Crystal	Symmetry	System	Theory	Remark	Result
Al<sub>2</sub>BaS<sub>4</sub>	No. 125	-	r2SCAN+rVV10	-	electron eff. mass (ab plane) 0.89 mₑ; c-axis electron effective mass 0.50 mₑ
Fe2MnNi	Fm-3m	on the lattice of Fe2MnPt	PBEsol+SOC	-	net magnetization 2.4 μ_B/atom
Ta4NiSi	P4/mcc	-	r²SCAN	-	stiffness coefficient c<sub>11</sub> 387 GPa; stiffness coefficient c<sub>12</sub> 153 GPa; stiffness coefficient c<sub>13</sub> 139 GPa; stiffness coefficient c<sub>33</sub> 422 GPa; stiffness coefficient c<sub>44</sub> 140 GPa; stiffness coefficient c<sub>66</sub> 138 GPa
NbO<sub>5</sub>As	No. 62	-	r²SCAN	-	electron density-of-states effective mass 3.4 mₑ; conduction band effective density of states N<sub>c</sub> at 300 K 1.6e+20 per cm³; energy separation to the next conduction band 0.00 eV; effective mass of holes 2.8 mₑ; hole density-of-states effective mass 7.3 mₑ; effective density of states in the valence band at 300 K 4.9e+20 per cm³
ordered TaSe<sub>1.5</sub>S<sub>0.5</sub> (0001) surface	No. 187	Se-terminated, with Ta, Se, Se, Ta, Se and S beneath and, on the other side, Se-terminated, with Ta, Se and S beneath	r2SCAN+rVV10	-	mean E<sub>surf</sub> 0.20 J/m^2; E<sub>cleav</sub> 24.5 meV Å⁻²; isotropic part of the mean tensile surface stress -0.1 N/m
amorphous Al0.6Y0.4O1.5 on GaN	-	-	r²SCAN	a learned potential made the glass	insulator density 3.874 g/cm3; high-frequency dielectric constant of the insulator 3.138
film of MgTe<sub>2</sub>O<sub>5</sub> (110) (Pbcn) on CuInSe<sub>2</sub> (101) (I-42d)	-	-	r2SCAN+rVV10 with HSE06 band edges	-	VBO (MgTe<sub>2</sub>O<sub>5</sub> relative to CuInSe<sub>2</sub>) -1.25 eV; CBO (MgTe<sub>2</sub>O<sub>5</sub> relative to CuInSe<sub>2</sub>) 1.28 eV
Tl<sub>4</sub>Os<sub>7</sub>ThPr<sub>22</sub>	No. 186	-	r²SCAN	-	atomic volume 29 A^3/atom
ordered Ba<sub>0.5</sub>Ca<sub>0.5</sub>LaIn<sub>2</sub>	No. 166	-	r²SCAN	-	bulk elastic modulus 39 GPa
H<sub>3</sub>OI	No. 160	in the H<sub>3</sub>OBr lattice	DD-RSH-CAM	-	calculated band gap 6.6 eV
Rh<sub>2</sub>O<sub>3</sub>	No. 60	-	r²SCAN	-	averaged LO-phonon energy E<sub>LO</sub> 51 meV
GaAg<sub>12</sub>Mg<sub>3</sub>	No. 123	-	r²SCAN	-	Fermi-level DOS projected onto Ag 4d orbitals (per eV per Ag atom) 0.040; Fermi-level DOS projected onto Ga 4s orbitals (per eV per Ga atom) 0.10; Fermi-level DOS projected onto Ga 4p orbitals (per eV per Ga atom) 0.64
RhSi<sub>2</sub>	No. 12	Pt substitutional on Rh (PtRh), on 1 of 12 sublattice sites	r²SCAN	doubtful	DOS near E<sub>F</sub> (about ±0.4 eV) 0.218 states/eV per atom
Cs<sub>2</sub>Te<sub>5</sub>	No. 63	-	r2SCAN + spin-orbit coupling	The undoped crystal's own electrons and holes change the coefficient by 10 μV/K or more up to 10¹⁸ per cm³ at 600 K and up to 10¹⁹ at 900 K, and the second set's often at heavier doping and lower temperature too. Those values, of which some even have their sign reversed, hang on the gap, and on giving electrons and holes the same relaxation time. r2SCAN usually makes a gap too narrow. HSE06 gives these bands a gap of 0.83 eV	intrinsic c-axis conductivity per unit relaxation time (σ<sub>c</sub>/τ) at T = 300 K 7.8e-05 ×10¹⁸ per Ω m s; intrinsic c-axis conductivity per unit relaxation time (σ<sub>c</sub>/τ) at T = 600 K 0.023 ×10¹⁸ per Ω m s; intrinsic c-axis conductivity per unit relaxation time (σ<sub>c</sub>/τ) at T = 900 K 0.19 ×10¹⁸ per Ω m s
BaSb2P	C2/m	-	r2SCAN+rVV10 shifted to the HSE06 gap	-	refractive index in the long-wavelength limit 3.82; ε<sub>inf</sub> 14.6; n at 589 nm 3.96; optical anisotropy Δn in the long-wavelength limit 1.149; Δn at 589 nm 0.770; direct absorption edge (α = 1 μm⁻¹) 1.18 eV
SnSbF6	Fm-3m	-	r²SCAN	-	zz component of the Sn electric-field-gradient tensor in its principal axis system 0.00 ×10²¹ V/m²; zz component of the Sb electric-field-gradient tensor in its principal axis system 0.00 ×10²¹ V/m²; zz component of the F electric-field-gradient tensor in its principal axis system 14.2 ×10²¹ V/m²; asymmetry parameter of the electric field gradient at F 0.00
HfMnSb<sub>2</sub>	No. 164	-	PET-OMat-S (machine-learned potential)	-	bulk elastic modulus 78 GPa
ordered In<sub>0.25</sub>Ga<sub>0.75</sub>P<sub>0.5</sub>Sb<sub>0.5</sub>	No. 160	in the InGa<sub>3</sub>As<sub>2</sub>Sb<sub>2</sub> lattice	GGA-PBEsol	-	lowest optical phonon frequency at Γ (imaginary shown as negative) 32.13 cm⁻¹
PtMnGe (11-20) surface	No. 187	4.2 Å thick film	PBEsol+SOC	-	E<sub>surf</sub> 1.4 J/m^2
BaMgInSn2	I-4m2	-	r²SCAN	-	zz component of the Sn electric-field-gradient tensor in its principal axis system -18.1 ×10²¹ V/m²; asymmetry parameter of the electric field gradient at Sn 0.53
spinel Ga<sub>2</sub>MgO<sub>4</sub>	-	-	r²SCAN	-	enthalpy of formation -2.4 eV/atom
wulfenite (MoPbO<sub>4</sub>)	-	-	r²SCAN	-	square root of the per-axis mean-square displacement (MSD) of Pb at 298 K 0.111 angstrom; square root of the per-axis mean-square displacement (MSD) of Mo at 298 K 0.093 angstrom; square root of the per-axis mean-square displacement (MSD) of O at 298 K 0.121 angstrom
MgHfCo4	F-43m	-	r²SCAN	-	net magnetization 0.9 μ_B/atom
film of Al (100) (Fm-3m) on Ag<sub>2</sub>ZnSiO<sub>4</sub> (010) (Pc)	-	-	r2SCAN+rVV10 with HSE06 band edges	this method failed a lab check: a barrier's change between two metals on one substrate	n-type SBH 0.0544 eV; p-type SBH 2.12 eV
KNaAmNbO5	P4/nmm	-	HSE	-	calculated minimum vertical gap between the valence and conduction bands 3.72 eV
Mo<sub>4</sub>Mg<sub>3</sub>N<sub>8</sub> (10-12) surface	No. 194	-	r²SCAN	-	vacuum work function 4.5 eV
PuBa<sub>2</sub>KO<sub>6</sub>	No. 14	-	r²SCAN	-	ΔE<sub>hull</sub> 0.0 meV/atom; energy of cohesion 5.28 eV/atom; crystallographic density D<sub>x</sub> 6.15 g/cm3; ΔH<sub>f</sub> (incl. SOC) -2.830 eV/atom
Ti5CoGa4	P4/mmm	-	r²SCAN	-	G 69.9 GPa; modulus of elasticity 178 GPa; Poisson ratio (ν) 0.27; crystallographic density D<sub>x</sub> 6.38 g/cm3; K 129 GPa; elastic anisotropy index Aᵁ 0.48
GaAs<sub>0.9375</sub>P<sub>0.0625</sub>/GaAs<sub>0.5625</sub>P<sub>0.4375</sub> heterojunction on GaAs<sub>0.5625</sub>P<sub>0.4375</sub>(001)	-	-	HSE06 + spin-orbit coupling	-	CBO (GaAs<sub>0.5625</sub>P<sub>0.4375</sub> relative to GaAs<sub>0.9375</sub>P<sub>0.0625</sub>) 0.222 eV; VBO (GaAs<sub>0.9375</sub>P<sub>0.0625</sub> relative to GaAs<sub>0.5625</sub>P<sub>0.4375</sub>) 0.241 eV; calculated band gap E<sub>g</sub> of GaAs<sub>0.9375</sub>P<sub>0.0625</sub> 1.461 eV; calculated band gap E<sub>g</sub> of GaAs<sub>0.5625</sub>P<sub>0.4375</sub> 1.924 eV
amorphous Al37Ta35Hf28 oxide	-	-	r2SCAN+rVV10	a learned potential made the glass	mass density ρ<sub>m</sub> 6.88 g/cm3
Cu5RhBr12	C2/m	-	r2SCAN+U+rVV10	-	electronic DOS at the Fermi energy 0.21 per eV per atom
Ta<sub>2</sub>ZnO<sub>6</sub>	No. 150	-	r²SCAN	-	Kurtz–Perry effective second-harmonic generation coefficient d<sub>KP</sub> 0.15 pm/V; maximum second-order NLO coefficient d for co-polarized fundamental and SH waves 0.22 pm/V; Miller's delta 0.002 pm/V